Calculated properties

[DFT-PBEsol] ScInGaAlO6 (R3): cell volume V (hexagonal axes, Z = 3) = 318.1 Å³